When Nb4C3P (space group P63/mmc) is calculated with DFT-r2SCAN, the unscreened plasma energy of free electrons is 3.73 eV, the least unscreened plasma energy over polarisations is 3.63 eV, the lowest plasmon is 22.53 eV, the plasmonic quality −ε1/ε2 at 633 nm is 0.28, the sunlight absorbed by an opaque piece is 39 % and the daylight through a 10 nm film is 18 %.